Computed values

Compound, Symmetry, Functional, Result
SrYSe2, R-3m, r2SCAN+rVV10, mean Bader charge (Sr) 1.40 e; mean Bader charge (Y) 1.77 e; mean Bader charge (Se) -1.59 e
LiY2OsO6, P2_1/c, r2SCAN, mean Bader charge (Li) 0.90 e; mean Bader charge (Y) 2.25 e; mean Bader charge (Os) 2.25 e; mean Bader charge (O) -1.28 e
Ti3GaCN, P-3m1, r2SCAN, mean Bader charge (Ti) 1.59 e; mean Bader charge (Ga) -0.97 e; mean Bader charge (C) -1.95 e; mean Bader charge (N) -1.87 e
Ba8Pt3S, R-3m, r2SCAN+rVV10, mean Bader charge (Ba) 0.89 e; mean Bader charge (Pt) -1.80 e; mean Bader charge (S) -1.50 e